[DFT-PBE] Ni2RuHf3Ge3 (space group #38): magnetic moment = 0.00 μB per formula unit